Calculated properties

r2SCAN meta-GGA run on CaTa4O11 (P6322) finished: band gap's slope at 300 K (by vibrations at a fixed lattice) = -0.57 meV/K, band gap's zero point shift (by vibrations at a fixed lattice) = -575 meV, band gap's shift at 300 K (by vibrations at a fixed lattice) = -670 meV
r2SCAN meta-GGA run on monoclinic Ga2Cu2Te3Se (C2) finished: band gap's slope at 300 K (by vibrations at a fixed lattice) = -0.13 meV/K, band gap's zero point shift (by vibrations at a fixed lattice) = -18 meV, band gap's shift at 300 K (by vibrations at a fixed lattice) = -47 meV